Computed values

NaLiAgF6 (P-31c) by r²SCAN → theoretical band gap 0.00 eV
C8H11FeO5 (P21/m) by r2SCAN+rVV10 → shear modulus 11.9 GPa, Young's modulus 31.0 GPa, Poisson ratio 0.30, density 1.87 g/cm³, hydrostatic bulk modulus 24.2 GPa, universal anisotropy index 3.0